{"formula": "orthorhombic AgInSeS", "sg": "I2₁2₁2₁", "case": "p-type transport", "xc": "HSE06 + SOC", "highest power factor over relaxation time (300 K) [×10¹⁰ W/(m K² s)]": 8.7, "highest power factor over relaxation time (600 K) [×10¹⁰ W/(m K² s)]": 29, "highest power factor over relaxation time (900 K) [×10¹⁰ W/(m K² s)]": 47}
{"formula": "monoclinic calcium aluminum oxide (CaAl₂O₄)", "sg": "P2₁/m", "case": "Pb on the Al site (site 1 of 2), 1-in-8 replacement", "xc": "DFT (LDA)", "net spin moment of the cell [μB]": 0.963, "largest spin moment on one atom [μB]": 0.419}
{"formula": "hexagonal ruthenium boride (Ru₂B₃)", "sg": "P6₃/mmc", "case": "shear strain of +1.12% between the [112̄0] and [0001] directions", "xc": "PET-OMat-S (machine-learned potential)", "energy relative to the unstrained cell [meV/atom]": 0.746, "shear stress [GPa]": 2.199}
{"formula": "orthorhombic cesium sodium antimonide (CsNa₂Sb)", "sg": "Pmmn", "xc": "hybrid DFT (HSE06)", "calculated band gap [eV]": 1.0}
{"formula": "tetragonal MnCo₈ intermetallic", "sg": "I4/mmm", "xc": "r2SCAN, from the Fermi surface", "mean plasma frequency [eV]": 6.14}
{"formula": "orthorhombic gold ruthenium oxide (Au₂RuO₅)", "sg": "Pmma", "xc": "DFT (r2SCAN)", "formation energy [eV per atom]": -0.5}
{"formula": "tetragonal Li₈In intermetallic", "sg": "I4/mmm", "case": "same cell size and shape as Li₈Ag", "xc": "DFT (r2SCAN)", "mean distance to the nearest neighbour [Å]": 2.881, "mean distance from the In site to its 12 nearest neighbours [Å]": 2.922}
{"formula": "rhombohedral TaCo₃ intermetallic", "sg": "R3̄m", "case": "(101̄1) slab", "xc": "DFT (r2SCAN)", "surface energy [J/m²]": 2.7}
{"formula": "As(0001)/AgI(110) stack", "xc": "r2SCAN+rVV10", "remark": "this method failed a lab check: work of separation", "work of separation [J/m²]": 0.175}
{"formula": "tetragonal CoFePt₂ intermetallic", "sg": "I4̄m2", "xc": "PBEsol+SOC", "remark": "not the ground state", "calculated band gap [eV]": 0.0}
{"formula": "orthorhombic CaMg₂Pt intermetallic", "sg": "Cmcm", "xc": "SCAN", "density of states within about 0.2 eV of the Fermi level [states/eV per atom]": 0.555}
{"formula": "tetragonal zirconium telluride (ZrTe)", "sg": "P4/nmm", "case": "(001) slab", "xc": "r2SCAN+D4", "surface energy [J/m²]": 0.2}
{"formula": "Ti2V4Si3C3", "sg": "C2/c", "xc": "DFT (r2SCAN)", "colour CIELAB (L*)": 74, "colour CIELAB (a*)": -2, "colour CIELAB (b*)": 5, "colour CIELAB (C*)": 6}
{"formula": "triclinic Mg₃Fe₃(PO₄)₄", "sg": "P1", "xc": "r2SCAN+U", "shear modulus [GPa]": 36.1, "Young's modulus [GPa]": 94.1, "Poisson ratio": 0.30, "density [g/cm³]": 3.17, "hydrostatic bulk modulus [GPa]": 72.1, "universal anisotropy index": 0.75}
{"formula": "monoclinic thallium cerium plutonium sulfide (Tl₃Ce₂PuS₆)", "sg": "C2/m", "xc": "r2SCAN+rVV10", "energy above hull [meV/atom]": 0.0, "cohesive energy [eV/atom]": 4.78, "density [g/cm³]": 6.64}
{"formula": "orthorhombic francium rubidium sulfide (FrRbS₂)", "sg": "Imm2", "xc": "r2SCAN+rVV10", "distance to the next valence band [eV]": 0.25}
{"formula": "AlTi₄N₃(0001)/Al(111) stack", "xc": "r2SCAN+rVV10", "work of separation [J/m²]": 3.93, "shortest distance across [Å]": 2.59, "contact potential [eV]": 0.781}
{"formula": "triclinic C₁₂H₁₂Br₂HgN₂", "sg": "P1̄", "xc": "r2SCAN+rVV10", "calculated band gap [eV]": 2.6}
{"formula": "orthorhombic Mn₂B", "case": "(013) slab", "xc": "DFT (r2SCAN)", "surface energy [J/m²]": 2.6}
{"formula": "La2Rh2Au3", "sg": "C2/m", "xc": "DFT (r2SCAN)", "nearest neighbours (Rh–Rh) [Å]": 2.62, "nearest neighbours (La–Rh) [Å]": 2.68, "nearest neighbours (Rh–Au) [Å]": 2.78}
{"formula": "tetragonal La₂Pt₃ZnAl₄ intermetallic", "sg": "P4̄m2", "xc": "DFT (r2SCAN)", "calculated band gap [eV]": 0.0}
{"formula": "Ba2La2Sb2O", "sg": "I4/mmm", "xc": "r2SCAN+rVV10", "mean interband ε2 from 800 to 2500 nm": 8.3}
{"formula": "NiNb2Te2O10", "sg": "P-1", "xc": "r2SCAN+U", "bulk over shear modulus": 1.24, "longitudinal sound speed [km/s]": 4.98, "transverse sound speed [km/s]": 3.11, "mean sound speed [km/s]": 3.42, "Debye temperature [K]": 436, "minimum lattice thermal conductivity [W/(m K)]": 1.1}
{"formula": "tetragonal lanthanum niobium oxide (LaNbO₄)", "sg": "I4₁/amd", "xc": "DFT (r2SCAN)", "distance to the next valence band [eV]": 0.00}